Calculated properties

Within r²SCAN+U, manganostibite (Mn7SbO8(AsO4)) is found to have a formation energy of -1.93 eV per atom.